Computed values

Within HSE, Cu₃NS₄ [I4̄2m, no. 121] (remark: doubtful) is found to have a computed E_g^dir of 1.173 eV.